compound  space group  functional  result
HfTiSe4  C2/m  r2SCAN+rVV10  cell volume V 284.4 Å³; number of atoms in the cell 12; volume per atom 23.70 Å³
LaNa2BiS4  P2/m  MACE-MPA-0 (machine-learned potential)  unit cell volume 202.7 Å³; number of atoms in the cell 8
Gd2Cu(SeO3)4  #14  DFT-r2SCAN  unit cell volume (38 atoms) 559.0 Å³
c-boron arsenide  -  DFT-PBEsol  cell volume 109.3 Å³; number of atoms in the cell 8; volume per atom 13.66 Å³
SnMgSTe  #160  rev-vdW-DF2  unit cell volume (hexagonal axes, Z = 3) 306.1 Å³
LaNi2Si2  #139  optB86b-vdW  unit cell volume 162.0 Å³; number of formula units Z 2; volume per atom 16.20 Å³
AgScSe2  #156  r2SCANh  conventional cell volume (4 atoms) 95.36 Å³; volume per atom 23.84 Å³
Zr6Ga2P  #189  DFT-PBEsol  volume of the unit cell (Z = 1) 174.8 Å³
BaCaPdAg  #5  DFT-PBEsol  cell volume V 222.0 Å³; number of formula units Z 2
YUS3  #62  DFT-r2SCAN  unit cell volume 446.2 Å³; number of formula units Z 4
In3AsSb2  #119  DFT-PBE  volume of the unit cell 408.6 Å³; number of formula units Z 2
Ti2CN  #166  GFN1-xTB (tight binding)  volume of the conventional unit cell (hexagonal axes, 24 atoms) 228.7 Å³
Cu2AsPS4  #31  DFT-r2SCAN  unit-cell volume (Z = 2) 356.3 Å³
MoMnP  #62  DFT-r2SCAN  conventional cell volume (Z = 4) 152.5 Å³; volume per atom 12.71 Å³
KV2O4(IO3)3  #46  r2SCAN+D3  unit cell volume 1116 Å³; number of atoms in the cell 76
C15 NdPt2  -  revPBE  unit cell volume (24 atoms) 482.9 Å³
WZ indium arsenide  -  GFN1-xTB (tight binding)  cell volume (Z = 2) 112.5 Å³
EuCo2Si2  #139  PET-OMat-S (machine-learned potential)  cell volume 155.1 Å³; number of atoms in the cell 10; volume per atom 15.51 Å³
In2TeS  R-3m  DFT-PBE  unit cell volume (hexagonal axes) 323.1 Å³; number of atoms in the cell 12
Sr4Ni2Pt6Si7Ge  #121  MACE-MPA-0 (machine-learned potential)  cell volume (40 atoms) 735.0 Å³
MgZn  #221  PET-OMAD-S (machine-learned potential)  cell volume V 34.43 Å³; number of atoms in the cell 2
BaIr2As2  #139  AM05  unit cell volume (10 atoms) 208.5 Å³
Bi2SSeTe  #11  PET-OMat-S+D3(BJ) (machine-learned potential)  unit cell volume 295.4 Å³; number of formula units Z 2
kesterite copper cadmium germanium selenide  #82  PET-OMAD-S (machine-learned potential)  unit cell volume 362.8 Å³; number of atoms in the cell 16
VWSi4  #12  DFT-PBE  cell volume V (Z = 2) 159.9 Å³
β-cadmium diphosphide  #96  PBE0  unit-cell volume (24 atoms) 561.1 Å³
In3NPAs  #44  SCAN  unit cell volume 270.3 Å³; number of atoms in the cell 12
Ba3Nb4O12  P4/mmm  DFT-r2SCAN  volume of the unit cell (19 atoms) 265.6 Å³
PbSiGe2  #38  DFT-PBEsol  unit cell volume (Z = 4) 415.3 Å³
FeTe2  Pa-3  DFT-r2SCAN  unit-cell volume 296.2 Å³; number of formula units Z 4
ZnSe (zinc selenide)  -  WC  volume of the conventional unit cell (8 atoms) 183.5 Å³
Hg3PI3  #6  PET-OMAD-S (machine-learned potential)  unit cell volume 247.2 Å³; number of formula units Z 1